Calculated properties

At the DFT-PBEsol level, GeTiO₃ in I4/m, tetragonal shows a volume of 13.6 Å3/atom.

At the DFT-r2SCAN level, Ca₂Ag₂Zn₁₅ in R3̄m, rhombohedral shows a volume of 16.1 Å3/atom.

At the PET-OMat-S+D3(BJ) (machine-learned potential) level, Ga₃AlSb₄ in Pm, monoclinic shows a lowest optical phonon frequency at Γ (imaginary shown as negative) of 34.99 cm⁻¹.

According to DFT-r2SCAN, ZrTa5Nb4 in P4/mmm has a C_abs/V of a small sphere in water (400–700 nm) of 17 μm²/μm³ and a C_abs/V of a small sphere in water (700–1350 nm) of 3.8 μm²/μm³.

According to DFT-r2SCAN, YTa₂B₆ in P6/mmm, hexagonal has a bare plasma frequency ω_pl of 6.44 eV, an rms Fermi velocity ⟨v_F²⟩^(1/2) of 8.87 ×10⁵ m/s, an interconnect figure of merit ρλ of 10.8 ×10⁻¹⁶ Ω m², a smallest intraband plasma frequency of 6.21 eV, a plasma frequency along the direction where it is highest of 6.56 eV and a ρλ product along the best axis of 10.7 ×10⁻¹⁶ Ω m².

According to DFT-r2SCAN, La₃Ga₂Al in P4/mmm, tetragonal has a D(E_F) of 0.36 per eV per atom.

At the r2SCAN+rVV10 level, the (111) Ca₂Rh₆B surface in Fm3̄m, cubic (thickness t = 4.7 Å) shows a surface energy of 1.82 J/m2.

At the DFT-HSE06 level, Ba4AsPI2 in P2/m shows a calculated min. direct gap of 1.81 eV, a calculated band-gap energy (incl. SOC) of 1.76 eV and a calculated direct gap E_g,dir with spin-orbit coupling included of 1.76 eV.

At the r2SCAN+U level, NiSeO₄ in C2/c, monoclinic shows a 44 component of the elastic stiffness tensor in Voigt notation of 12.1 GPa, a 55 component of the elastic stiffness tensor in Voigt notation of 41.5 GPa, a 66 component of the elastic stiffness tensor in Voigt notation of 28.4 GPa, a 15 component of the elastic stiffness tensor in Voigt notation of -14.8 GPa, a 25 component of the elastic stiffness tensor in Voigt notation of 17.4 GPa and a 35 component of the elastic stiffness tensor in Voigt notation of -2.3 GPa.

According to HSE06 + spin-orbit coupling, TaO₂ in I4₁/a, tetragonal has an intrinsic Seebeck coefficient at 600 K with DOS scattering of -889 uV/K and an intrinsic Seebeck coefficient at 900 K with DOS scattering of -606 uV/K.

According to DFT-r2SCAN, VMo₂CoP₄ in P3̄m1, trigonal (remark: metallic, and in good metals electrons carry most of the heat) has a B/G ratio of 1.43, a longitudinal sound velocity v_L of 7.44 km/s, a shear wave velocity of 4.48 km/s, an average sound velocity of 4.95 km/s, a Debye temperature θ_D of 618 K and a κ_min of 1.6 W/(m·K).

According to r2SCAN+SOC, MnAgZnIn in P4mm, tetragonal has a net spin moment of 0.89 μ_B/atom.

As measured, AlP (F-43m) has a bulk modulus of 95 GPa. According to DFT-r2SCAN, zinc-blende AlP in F-43m has a bulk modulus B_0 of 90 GPa.

At the DFT-r2SCAN level, La₂Ir₄CuAs₃ in P4̄m2, tetragonal shows a La-5d N(E_F) per eV per La atom of 0.35, a La-4f N(E_F) per eV per La atom of 0.068, an Ir-5d N(E_F) per eV per Ir atom of 0.33, a Cu-3d N(E_F) per eV per Cu atom of 0.15, an As-4s N(E_F) per eV per As atom of 0.018 and an As-4p N(E_F) per eV per As atom of 0.17.

At the DFT-r2SCAN level, Ru₂HfGe in Fm3̄m, cubic shows a D(E_F) of 0.013 per eV per atom.

According to DFT-r2SCAN, TaPd₂Pt in I4/mmm, tetragonal has a bulk modulus B_0 of 248 GPa.

According to r2SCAN shifted to the HSE06 gap, K₂Cd(N₃)₄ in C2/m, monoclinic has a long-wavelength limit of the optical refractive index n_∞ of 1.81, a clamped-ion dielectric permittivity ε(∞) of 3.26, a refractive index n (λ = 589 nm) of 1.85, a birefringence Δn at long wavelengths of 0.860, a birefringence (λ = 589 nm) of 0.939 and a direct absorption onset at α = 1 μm⁻¹ of 4.47 eV.

According to DFT-r2SCAN, Y₄Pd₃ in R3̄m, rhombohedral has a D(E_F) of 0.69 per eV per atom.

At the DFT-r2SCAN level, Ru₆Al₅As in Immm, orthorhombic shows a 11 component of the elastic stiffness tensor in Voigt notation of 392 GPa, a 12 component of the elastic stiffness tensor in Voigt notation of 150 GPa, a 13 component of the elastic stiffness tensor in Voigt notation of 141 GPa, a 22 component of the elastic stiffness tensor in Voigt notation of 378 GPa, a 23 component of the elastic stiffness tensor in Voigt notation of 147 GPa and a 33 component of the elastic stiffness tensor in Voigt notation of 388 GPa.

At the DFT-HSE06 level, the (001) SrVO₃ surface in P2₁/m, monoclinic (O-terminated, with Sr beneath, from the bulk band edges) shows a surface electron affinity (EA) of 2.13 eV.

According to DFT-HSE06, the (010) surface of Sr3BiAlO6 in P21/c (ending in O over SrBi, from the bulk band edges) has an E_vac − E_VBM of 3.75 eV.

At the DFT-HSE06 level, the (100) ZrRhAg₂ surface in I4/mmm, tetragonal (thickness t = 7.6 Å) shows a DOS within ~0.2 eV of E_F of 0.346 states/eV per atom.

At the DFT-r2SCAN level, Rb₂ZnGeSe₄ in P4₂/mcm, tetragonal shows a conduction-band effective mass of 0.55 m_0.

At the r2SCAN+rVV10 level, Y₄Te₃S in R3̄m, rhombohedral shows an average atomic basin volume of yttrium from Bader analysis of 16.9 Å^3, an average atomic basin volume of tellurium from Bader analysis of 39.7 Å^3 and an average atomic basin volume of sulfur from Bader analysis of 28.2 Å^3.